Computed values

We ran r2SCAN+rVV10 on rhombohedral Mo3TeS8 [R-3m] (remark: another spin order may be lower) and found that its total spin moment is 3.92 μB per formula unit.

We ran GGA-PBEsol on Ti4Ta7Mn [P4/mmm] and found that its total spin moment is 0.00 μB/formula unit.